Simulation summary

When W vacancy in CaWO4 (space group I41/a) is calculated with r2SCAN with HSE06 band edges, the transition level ε(2+/+) measured down from the CBM is 5.15 eV, the transition level ε(-/2-) measured from the VBM is 3.30 eV, the transition level ε(-/2-) measured down from the CBM is 2.38 eV, the transition level ε(2-/3-) measured from the VBM is 3.57 eV and the transition level ε(2-/3-) measured down from the CBM is 2.12 eV.
When the (011) surface of Ti3AlN (space group Cmcm) is calculated with DFT (r2SCAN), the work function Φ is 3.84 eV.